Compound & System & Method & Remark & Result \\
\hline
a-Ti–O (33.3 at.% Ti and 66.7 at.% O) & copper substituting for titanium (CuTi), averaged over sites & HSE & this method missed its lab check; a learned potential made the glass & vertical level position in the gap measured from E$_{V}$, charge change 0 to -1 4.08 eV; vertical level position in the gap measured from E$_{V}$, charge change -1 to -2 2.41 eV; E$_{C}$ − E$_{t}$, vertical transition -1 → -2 1.83 eV; vertical level position in the gap measured from E$_{V}$, charge change -2 to -1 0.30 eV; E$_{C}$ − E$_{t}$, vertical transition -2 → -1 3.94 eV \\
amorphous silicon-nitrogen (42.9 at.% Si and 57.1 at.% N) & phosphorus substituting for nitrogen (PN), averaged over sites & HSE & this method missed its lab check in oxides; a learned potential made the glass & vertical level position in the gap measured from E$_{V}$, charge change +1 to 0 1.81 eV; E$_{C}$ − E$_{t}$, vertical transition +1 → 0 2.46 eV \\